DFT results

Task: estimate the r²SCAN result for CsTlZrF₆ (P312) (remark: without LO-TO splitting).
Answer: top zone-centre optical mode 563 cm⁻¹

Task: estimate the r²SCAN result for Sr₂InGeS₅ (Cmc2₁) (remark: metallic, and in good metals electrons carry most of the heat).
Answer: B/G 1.93, longitudinal acoustic velocity 4.46 km s⁻¹, transverse speed of sound 2.47 km s⁻¹, mean sound speed 2.75 km s⁻¹, Debye characteristic temperature 285 K and minimal lattice thermal conductivity (k_min) 0.63 W/(m·K)